First-principles data

Compound; Space group; Method; Result
manganese tin sulfide (Mn2SnS6); C2/m; r2SCAN+rVV10; "elastic constant (C44) 47.1 GPa; elastic constant (C55) 31.0 GPa; elastic constant (C66) 17.8 GPa; elastic constant (C15) 13.0 GPa; elastic constant (C25) 4.4 GPa; elastic constant (C35) 38.0 GPa"
CaHPO4; P1; r²SCAN; "elastic constant (C24) -8.3 GPa; elastic constant (C25) 2.9 GPa; elastic constant (C26) -7.3 GPa; elastic constant (C34) -1.5 GPa; elastic constant (C35) -1.4 GPa; elastic constant (C36) 0.3 GPa"
Y6P3Se2S; C2/m; r²SCAN; elastic constant (C46) -9.2 GPa
intermetallic EuAu; Pnma; r²SCAN; "elastic constant (C11) 65.8 GPa; elastic constant (C12) 45.5 GPa; elastic constant (C13) 33.8 GPa; elastic constant (C22) 80.4 GPa; elastic constant (C23) 44.4 GPa; elastic constant (C33) 79.8 GPa"
cobalt indium tin oxide (CoIn2SnO6); R3; r2SCAN+U; "elastic constant (C11) 296 GPa; elastic constant (C12) 156 GPa; elastic constant (C13) 111 GPa; elastic constant (C33) 226 GPa; elastic constant (C44) 62.1 GPa; elastic constant (C14) 11.2 GPa"
rubidium niobium chloride (RbNbCl6); C2/c; r2SCAN+rVV10; "elastic constant (C11) 34.0 GPa; elastic constant (C12) 8.9 GPa; elastic constant (C13) 7.8 GPa; elastic constant (C22) 27.4 GPa; elastic constant (C23) 9.7 GPa; elastic constant (C33) 33.2 GPa"
terbium ruthenium oxide (Tb2Ru2O7); Fd-3m; r²SCAN; "elastic constant (C11) 341 GPa; elastic constant (C12) 147 GPa; elastic constant (C44) 95.7 GPa"
niobium molybdenum boride (NbMo3B4); Amm2; r²SCAN; "elastic constant (C11) 565 GPa; elastic constant (C12) 186 GPa; elastic constant (C13) 200 GPa; elastic constant (C22) 530 GPa; elastic constant (C23) 197 GPa; elastic constant (C33) 529 GPa"